1. MgHg3S4 [P-43m], substitutional Au on the Mg site, 1 in every 4 substituted: PBEsol+D3(BJ) calculated energy gap between occupied and unoccupied states 0.000 eV
2. CaMgP [I4/mmm], Pb substituting for Mg, 1 in 10: HSE06 hybrid DFT calculated energy gap between occupied and unoccupied states 0.066 eV
3. Cu3Au-type Pd3Sn, substitutional Au on the Pd site, 1 in every 24 substituted: HSE06 hybrid DFT calculated energy gap between occupied and unoccupied states 0.000 eV
4. o-SiP2 [Pnma], substitutional Ge on the P site (site 1 of 4), 1 in every 32 substituted: HSE06+D3(BJ) calculated energy gap between occupied and unoccupied states 0.889 eV, total spin magnetic moment of the cell 1 Bohr magnetons, maximum site-projected spin moment 0.252 Bohr magnetons
5. InGa3P2As2 [R3m], neutral native As interstitial, 48-atom simulation cell: r2SCAN+D4 calculated energy gap between occupied and unoccupied states 0.000 eV
6. Cd3ZnO4 [Pmn21]: DFT (PBEsol) calculated energy gap between occupied and unoccupied states 0.000 eV
7. GaAl3AsSb3 [P3m1]: HSE06 hybrid DFT calculated energy gap between occupied and unoccupied states 0.194 eV
8. Cd4Hg2S3Te3 [P1]: DFT (PBEsol) calculated energy gap between occupied and unoccupied states 0.000 eV
9. ceria (CeO2), substitutional C on the O site, dopant: C, 6.25%: r2SCAN meta-GGA calculated energy gap between occupied and unoccupied states 0.000 eV
10. Zn6S5Se [P1], neutral Zn vacancy (site 3 of 6), 36-atom simulation cell: r2SCAN meta-GGA calculated energy gap between occupied and unoccupied states 0.000 eV
11. InGa2N2As [P3m1], neutral N vacancy (next to 4 Ga), 48-atom cell: r2SCAN meta-GGA calculated energy gap between occupied and unoccupied states 0.000 eV
12. Ag3SbF12 [P-1], neutral F vacancy (site 1 of 6), 32-atom simulation cell: HSE06 hybrid DFT calculated energy gap between occupied and unoccupied states 1.566 eV, total spin magnetic moment of the cell 1 Bohr magnetons, maximum site-projected spin moment 0.624 Bohr magnetons